DFT-PBEsol gives CsRbHgF6 in P3m1 a lowest optical phonon at the zone centre (negative if imaginary) of -31.03 cm⁻¹.

DFT-PBEsol gives Zn4SSe2Te in Pmm2 (+1.2% shear strain between [100] and [010]) a lowest optical phonon at the zone centre (negative if imaginary) of 50.18 cm⁻¹.

DFT-PBEsol gives NbPd2 in I4/mmm a lowest optical phonon at the zone centre (negative if imaginary) of 145.6 cm⁻¹.

DFT-PBEsol predicts that Li2HfWO6 in R-3 has a lowest optical phonon at the zone centre (negative if imaginary) of 111.3 cm⁻¹, a mean electronic relative permittivity of 5.383, a long-wavelength refractive index (mean over directions) of 2.320 and a birefringence (extraordinary less ordinary index) of 0.062.

DFT-PBEsol predicts that CrB-type YSi in Cmcm (+1.5% biaxial strain in the (100) plane) has a lowest optical phonon at the zone centre (negative if imaginary) of 149.4 cm⁻¹.

DFT-PBEsol predicts that Cu4MnTe4 in I-42m has a lowest optical phonon at the zone centre (negative if imaginary) of 56.61 cm⁻¹.

PET-OMat-S (machine-learned potential) predicts that Ca4SnP in P4/mmm has a lowest optical phonon at the zone centre (negative if imaginary) of 84.08 cm⁻¹.

DFT-r2SCAN predicts that orthorhombic CsPbBr3 in Pnma (+2.4% uniaxial strain along [100], other dimensions held) has a lowest optical phonon at the zone centre (negative if imaginary) of 18.14 cm⁻¹, a mean electronic relative permittivity of 3.560 and a long-wavelength refractive index (mean over directions) of 1.887.

DFT-PBEsol predicts that CsBr2 in C2/m (on the lattice of FrBr2) has a lowest optical phonon at the zone centre (negative if imaginary) of 13.19 cm⁻¹.

rVV10 gives InGaS2 in R3m a lowest optical phonon at the zone centre (negative if imaginary) of 22.59 cm⁻¹.

DFT-PBEsol gives Mg2YPt2 in I4/mmm a lowest optical phonon at the zone centre (negative if imaginary) of 81.40 cm⁻¹.

DFT-HSE06 predicts that BaIn5 in P6/mmm has a lowest optical phonon at the zone centre (negative if imaginary) of 40.64 cm⁻¹.

DFT-PBEsol gives La2NiN2 in I4/mmm a lowest optical phonon at the zone centre (negative if imaginary) of 108.9 cm⁻¹.

DFT-PBEsol gives TiCr2 in Fd-3m (-1.5% biaxial strain in the (001) plane) a lowest optical phonon at the zone centre (negative if imaginary) of 233.3 cm⁻¹.

SevenNet-l3i5 (machine-learned potential) predicts that Ga2Al5P4Sb3 in R3m (+4.5% biaxial strain in the (11-20) plane) has a lowest optical phonon at the zone centre (negative if imaginary) of 33.12 cm⁻¹.

DFT-HSE06 predicts that K2MgGeTe4 in I-42m (on the lattice of K2MgSnTe4) has a lowest optical phonon at the zone centre (negative if imaginary) of 55.26 cm⁻¹.